First-principles data

With harmonic phonons (r2SCAN, with PBEsol+U's Born charges), we obtain for Li$_2$Ni$_{19}$Si$_6$O$_{32}$ [R3m, no. 160] a S$_{vib}$(298 K, r2SCAN) of 926 J/(mol K), an isochoric heat capacity at 298 K from r2SCAN harmonic lattice dynamics of 1068 J/(mol K), a highest Γ-point phonon frequency without LO-TO splitting (r2SCAN) of 1007 cm-1, a softest unstable phonon frequency calculated with the r2SCAN functional (negative, or 0 if there is none) of 0 cm-1, a min ω$_{opt}$(Γ) (r2SCAN, < 0 if imaginary) of 69 cm-1 and a r2SCAN phonon frequency averaged over all modes of 404 cm-1.

With r2SCAN, harmonic, we obtain for Zr5C4N [R-3m] a S$_{vib}$(298 K, r2SCAN) of 173 J/(mol K), a highest Γ-point phonon frequency without LO-TO splitting (r2SCAN) of 661 cm-1, a softest unstable phonon frequency calculated with the r2SCAN functional (negative, or 0 if there is none) of 0 cm-1, a min ω$_{opt}$(Γ) (r2SCAN, < 0 if imaginary) of 102 cm-1, a r2SCAN phonon frequency averaged over all modes of 367 cm-1 and a vibrational zero-point energy at the r²SCAN level of 68.2 meV atom⁻¹.

With r2SCAN, harmonic, we obtain for Y2NS [R-3m] a S$_{vib}$(298 K, r2SCAN) of 100.0 J/(mol K), a highest Γ-point phonon frequency without LO-TO splitting (r2SCAN) of 389 cm-1, a softest unstable phonon frequency calculated with the r2SCAN functional (negative, or 0 if there is none) of 0 cm-1, a min ω$_{opt}$(Γ) (r2SCAN, < 0 if imaginary) of 148 cm-1, a r2SCAN phonon frequency averaged over all modes of 241 cm-1 and a vibrational zero-point energy at the r²SCAN level of 44.8 meV atom⁻¹.

Calculations on Hf$_3$TiO$_8$ [P$\bar{1}$, no. 2] with r2SCAN, harmonic yield a S$_{vib}$(298 K, r2SCAN) of 218 J/(mol K), a highest Γ-point phonon frequency without LO-TO splitting (r2SCAN) of 784 cm-1, a softest unstable phonon frequency calculated with the r2SCAN functional (negative, or 0 if there is none) of 0 cm-1, a min ω$_{opt}$(Γ) (r2SCAN, < 0 if imaginary) of 76 cm-1, a r2SCAN phonon frequency averaged over all modes of 376 cm-1 and a vibrational zero-point energy at the r²SCAN level of 69.8 meV atom⁻¹.

With r2SCAN, harmonic, we obtain for Cu2ZnSnSe2S2 [Fmm2] a S$_{vib}$(298 K, r2SCAN) of 280.8 J/(mol K), a highest Γ-point phonon frequency without LO-TO splitting (r2SCAN) of 316 cm-1, a softest unstable phonon frequency calculated with the r2SCAN functional (negative, or 0 if there is none) of 0 cm-1, a min ω$_{opt}$(Γ) (r2SCAN, < 0 if imaginary) of 64 cm-1, a r2SCAN phonon frequency averaged over all modes of 169 cm-1 and a vibrational zero-point energy at the r²SCAN level of 31.4 meV atom⁻¹.

With r2SCAN, harmonic, we obtain for HfVSi [P4/nmm, no. 129] a S$_{vib}$(298 K, r2SCAN) of 76.2 J/(mol K), a highest Γ-point phonon frequency without LO-TO splitting (r2SCAN) of 395 cm-1, a softest unstable phonon frequency calculated with the r2SCAN functional (negative, or 0 if there is none) of 0 cm-1, a min ω$_{opt}$(Γ) (r2SCAN, < 0 if imaginary) of 116 cm-1, a r2SCAN phonon frequency averaged over all modes of 245 cm-1 and a vibrational zero-point energy at the r²SCAN level of 45.6 meV atom⁻¹.

Calculations on Hf3Ge2 [P4/mbm] with r2SCAN, harmonic yield a S$_{vib}$(298 K, r2SCAN) of 177.0 J/(mol K), a highest Γ-point phonon frequency without LO-TO splitting (r2SCAN) of 240 cm-1, a softest unstable phonon frequency calculated with the r2SCAN functional (negative, or 0 if there is none) of 0 cm-1, a min ω$_{opt}$(Γ) (r2SCAN, < 0 if imaginary) of 96 cm-1, a r2SCAN phonon frequency averaged over all modes of 150 cm-1 and a vibrational zero-point energy at the r²SCAN level of 28.0 meV atom⁻¹.

With r2SCAN, harmonic, we obtain for MgTi$_5$O$_{11}$ [Cmc2$_1$, no. 36] a S$_{vib}$(298 K, r2SCAN) of 298 J/(mol K), a highest Γ-point phonon frequency without LO-TO splitting (r2SCAN) of 956 cm-1, a softest unstable phonon frequency calculated with the r2SCAN functional (negative, or 0 if there is none) of 0 cm-1, a min ω$_{opt}$(Γ) (r2SCAN, < 0 if imaginary) of 53 cm-1, a r2SCAN phonon frequency averaged over all modes of 388 cm-1 and a vibrational zero-point energy at the r²SCAN level of 72.1 meV atom⁻¹.

Calculations on Ta$_4$Nb$_2$C$_5$ [C2/m, no. 12] with r2SCAN, harmonic yield a S$_{vib}$(298 K, r2SCAN) of 220 J/(mol K), a highest Γ-point phonon frequency without LO-TO splitting (r2SCAN) of 692 cm-1, a softest unstable phonon frequency calculated with the r2SCAN functional (negative, or 0 if there is none) of 0 cm-1, a min ω$_{opt}$(Γ) (r2SCAN, < 0 if imaginary) of 129 cm-1, a r2SCAN phonon frequency averaged over all modes of 372 cm-1 and a vibrational zero-point energy at the r²SCAN level of 69.2 meV atom⁻¹.

With r2SCAN, harmonic, we obtain for MnFeNi$_2$B$_4$ [Pm, no. 6] a S$_{vib}$(298 K, r2SCAN) of 129.6 J/(mol K), a highest Γ-point phonon frequency without LO-TO splitting (r2SCAN) of 785 cm-1, a softest unstable phonon frequency calculated with the r2SCAN functional (negative, or 0 if there is none) of 0 cm-1, a min ω$_{opt}$(Γ) (r2SCAN, < 0 if imaginary) of 194 cm-1, a r2SCAN phonon frequency averaged over all modes of 399 cm-1 and a vibrational zero-point energy at the r²SCAN level of 74.2 meV atom⁻¹.

With r2SCAN, harmonic, we obtain for LiLu$_4$Ge$_4$ [Pnma, no. 62] a S$_{vib}$(298 K, r2SCAN) of 333.0 J/(mol K), a highest Γ-point phonon frequency without LO-TO splitting (r2SCAN) of 394 cm-1, a softest unstable phonon frequency calculated with the r2SCAN functional (negative, or 0 if there is none) of 0 cm-1, a min ω$_{opt}$(Γ) (r2SCAN, < 0 if imaginary) of 51 cm-1, a r2SCAN phonon frequency averaged over all modes of 149 cm-1 and a vibrational zero-point energy at the r²SCAN level of 27.8 meV atom⁻¹.

With r2SCAN, harmonic, we obtain for Ti5C4O [R-3m] a S$_{vib}$(298 K, r2SCAN) of 145 J/(mol K), a highest Γ-point phonon frequency without LO-TO splitting (r2SCAN) of 716 cm-1, a softest unstable phonon frequency calculated with the r2SCAN functional (negative, or 0 if there is none) of 0 cm-1, a min ω$_{opt}$(Γ) (r2SCAN, < 0 if imaginary) of 111 cm-1, a r2SCAN phonon frequency averaged over all modes of 411 cm-1 and a vibrational zero-point energy at the r²SCAN level of 76.4 meV atom⁻¹.

Calculations on Co$_4$GaGe$_3$ [R3, no. 146] with r2SCAN, harmonic yield a S$_{vib}$(298 K, r2SCAN) of 228.0 J/(mol K), a highest Γ-point phonon frequency without LO-TO splitting (r2SCAN) of 299 cm-1, a softest unstable phonon frequency calculated with the r2SCAN functional (negative, or 0 if there is none) of 0 cm-1, a min ω$_{opt}$(Γ) (r2SCAN, < 0 if imaginary) of 134 cm-1, a r2SCAN phonon frequency averaged over all modes of 198 cm-1 and a vibrational zero-point energy at the r²SCAN level of 36.8 meV atom⁻¹.

With r2SCAN, harmonic, we obtain for rock salt hafnium carbide (HfC) [Fm$\bar{3}$m, no. 225] a S$_{vib}$(298 K, r2SCAN) of 39.8 J/(mol K), a highest Γ-point phonon frequency without LO-TO splitting (r2SCAN) of 421 cm-1, a softest unstable phonon frequency calculated with the r2SCAN functional (negative, or 0 if there is none) of 0 cm-1, a min ω$_{opt}$(Γ) (r2SCAN, < 0 if imaginary) of 421 cm-1, a r2SCAN phonon frequency averaged over all modes of 362 cm-1 and a vibrational zero-point energy at the r²SCAN level of 67.3 meV atom⁻¹. Experimentally, HfC (Fm-3m) has a standard entropy of 41.21 J/(mol K) (298 K).

With r2SCAN, harmonic, we obtain for tricobalt phosphide (Co3P) [P4/nmm, no. 129] a S$_{vib}$(298 K, r2SCAN) of 89.2 J/(mol K), a highest Γ-point phonon frequency without LO-TO splitting (r2SCAN) of 448 cm-1, a softest unstable phonon frequency calculated with the r2SCAN functional (negative, or 0 if there is none) of 0 cm-1, a min ω$_{opt}$(Γ) (r2SCAN, < 0 if imaginary) of 22 cm-1, a r2SCAN phonon frequency averaged over all modes of 268 cm-1 and a vibrational zero-point energy at the r²SCAN level of 49.8 meV atom⁻¹.

Calculations on Sr$_2$Hf$_7$O$_{16}$ [R$\bar{3}$, no. 148] with r2SCAN, harmonic yield a S$_{vib}$(298 K, r2SCAN) of 508 J/(mol K), a highest Γ-point phonon frequency without LO-TO splitting (r2SCAN) of 788 cm-1, a softest unstable phonon frequency calculated with the r2SCAN functional (negative, or 0 if there is none) of 0 cm-1, a min ω$_{opt}$(Γ) (r2SCAN, < 0 if imaginary) of 97 cm-1, a r2SCAN phonon frequency averaged over all modes of 345 cm-1 and a vibrational zero-point energy at the r²SCAN level of 64.2 meV atom⁻¹.